First-principles data

Within DFT (PBE), Ba3Lu4O9 [R3] is found to have a cell volume (hexagonal axes) of 793.0 Å³ and a number of formula units Z of 3.

Within DFT (r2SCAN), BaCd2O3 [#59] is found to have a cell volume of 192.6 Å³, a number of atoms in the cell of 12 and a volume per atom of 16.05 Å³.